[r2SCAN+U+rVV10] RbPbMnCl5 in C2/c: Curie Weiss temperature = -3.9 K
[r2SCAN] BaYMnTe4 in P2_1/m: Curie Weiss temperature = -226 K
[r2SCAN] Sc2Co3Si in P6_3/mmc (remark: With all its spins parallel, the crystal lies 6.2 meV per spin above this order in r2SCAN, which is far more than in the model. So its spins don't follow the model, and none of these values can be relied on): Curie Weiss temperature = 1050 K
[r2SCAN+U] Sr3CuSb2O9 in C2/m: Curie Weiss temperature = -54 K
[r2SCAN+U] Ni2SiO4 in Fd-3m: Curie Weiss temperature = 11 K
[r2SCAN+U] CoGaRhO4 in P4_122: Curie Weiss temperature = -31 K
[r2SCAN] Ba4LaIr3O12 in C2/m: Curie Weiss temperature = -20 K
[r2SCAN] SrCo2GeAs in I4mm (remark: The state that began with all its spins parallel has moments of quite other sizes, and lies 7.8 meV per spin above this order in r2SCAN, which is far less than in the model. So its spins don't follow the model, and none of these values can be relied on): Curie Weiss temperature = -270 K
[r2SCAN] Rb3Gd(PO4)2 in P-3m1: Curie Weiss temperature = -0.37 K
[r2SCAN] RhPt2Ag in R-3m: Curie Weiss temperature = 430 K
[r2SCAN+U] FeTi(PO4)2 in P2_1/m: Curie Weiss temperature = -11 K
[r2SCAN+U] Sr6Co5O15 in C2: Curie Weiss temperature = -30 K